Simulation summary

Crystal, Symmetry, Theory, Result
CuHg6, "R-3m, rhombohedral", DFT (r2SCAN), "conventional cell volume (hexagonal axes, Z = 3) 480.7 Å³"
wurtzite ZnSe, P63mc, DFT (LDA), unit cell volume (Z = 2) 86.28 Å³